Simulation summary

crystal & space group & case & functional & remark & result \\
\hline
orthorhombic KGe$_5$P$_7$ & No. 26 & - & r2SCAN, of the electrons alone, at long wavelengths & - & birefringence 0.942; refractive index 2.626 \\
monoclinic Bi$_2$ThO$_4$F$_2$ & No. 12 & - & r2SCAN & - & density 9.10 g/cm³; energy above competing phases 45 meV/atom; cohesive energy 5.27 eV/atom \\
tetragonal Lu$_2$Mg$_2$Ru & No. 139 & - & r2SCAN & - & density 7.37 g/cm³; energy above competing phases -5 meV/atom; cohesive energy 3.99 eV/atom; states at Fermi level 0.44 per eV per atom \\
GaSb with 10^19.72 beryllium dopant atoms per cubic centimetre, synthesized at 700 °C with the anion share set to 0.8 & - & - & VASP (PBEsol) & in holes, at the solubility limit & log10 of the doping limit per cm³ 20.49 \\
trigonal PtAl$_2$Cl$_2$ & No. 164 & - & r2SCAN+rVV10 & - & density 4.24 g/cm³; cohesive energy 4.30 eV/atom; states at Fermi level 0.151 per eV per atom \\
rhombohedral GeSi$_3$ (11$\bar{2}$0) surface & No. 160 & hydrogen-terminated film, 7.8 Å thick & PBE & - & surface electron affinity 3.36 eV \\
NaLa2TaO6 & P21/c & - & r2SCAN & - & density 6.91 g/cm³; energy above competing phases -6 meV/atom; cohesive energy 6.75 eV/atom \\
monoclinic AgP$_2$ (silver diphosphide) & No. 14 & - & HSE06 & - & calculated band gap 1.25 eV \\